DFT results

According to r²SCAN, monoclinic ordered NiGe0.25Si0.75 (001) (Pm) (Ge-terminated, with Ni beneath) has a workfunction of 4.56 eV.